Simulation summary

r²SCAN gives LaBiO4 (space group C2/c) (calculated at 600 K) a cutoff frequency for 50% of the phonon heat transport in 100 nm grains of 65 cm-1 and a cutoff frequency for 90% of the phonon heat transport in 100 nm grains of 322 cm-1.